{"compound": "ScGa2AlN4", "space_group": "P-42m", "method": "r2SCAN meta-GGA", "ΔEf [eV/atom]": -1.1}